Computed values

According to DFT (PBE), AuV4Na3 in Pmmn has a total spin moment of 0.00 μB/formula unit.

According to LDA+U, MnGeO2 in P4mm (remark: another spin order may be lower) has a magnetic moment of 4.44 μB/formula unit.

At the r2SCAN+U level, iron(II) molybdate in P21 shows a magnetic moment of 1.00 μB per formula unit.

At the r2SCAN+rVV10 level, RhCu in P63/mmc (remark: doubtful) shows a magnetic moment per formula unit of 0.49 μB.

According to r2SCAN meta-GGA, Mo2W2C3 in Pmn21 has a total magnetic moment of 0.00 μB per formula unit.

According to r2SCAN-L, TiCo2Al2 in I4/mmm (remark: another spin order may be lower) has a net moment per formula unit of 2.75 μB.

According to r2SCAN+rVV10, InY3Te2 in Immm has a total spin moment of 0.00 μB/formula unit.

At the HSE06 hybrid DFT level, lead nickel tungstate in Fm-3m (remark: other calculations of this phase find no net moment) shows a magnetic moment of 2.0 μB/formula unit.